compound & space group & system & functional & remark & result & experiment \\
\hline
Pb2TeSe & R-3m & element: Te & PBEsol, harmonic, at constant volume & - & PBEsol harmonic phonon heat capacity C$_V$ at 298 K 98.4 J/(mol K) & - \\
Zn$_4$Se$_3$S & P$\bar{4}$3m & - & r2SCAN meta-GGA & - & phonon entropy S$_{ph}$(50 K) 32.8 J/(mol K); phonon entropy S$_{ph}$(100 K) 96.8 J/(mol K); phonon entropy S$_{ph}$(200 K) 202.4 J/(mol K); phonon entropy S$_{ph}$(298 K) 274.4 J/(mol K); phonon entropy S$_{ph}$(600 K) 409.6 J/(mol K); phonon entropy S$_{ph}$(1000 K) 510.4 J/(mol K) & - \\
titanium monoxide (TiO) & Cm & - & r²SCAN+U & - & E$_{hull}$ 68 meV atom⁻¹; DOS at the Fermi level 0.11 per eV per atom; bare Sommerfeld coefficient 0.50 mJ/(mol K²); mass density 4.84 g/cm³ & TiO (cubic, Fm-3m): density = 4.95 g/cm³ (298 K) \\
melt-quenched amorphous W$_{0.53}$Zr$_{0.28}$Al$_{0.14}$Cu$_{0.05}$ & - & - & r2SCAN meta-GGA & a learned potential made the glass & DOS at the Fermi level 0.71 per eV per atom; unrenormalised electronic heat capacity coefficient 2.0 ×10⁻⁴ k_B/K per atom & - \\